Calculated properties

Calculations on the (11-20) facet of Al3RhCa2 in P63/mmc with r2SCAN yield a work function Φ of 3.50 eV.

With r2SCAN, we obtain for the (10-10) facet of hcp elemental silver (terminated by Ag over Ag) a work function Φ of 4.38 eV. In the lab, Ag (phase not stated) shows a work function of 4.64 eV (one particular crystal face).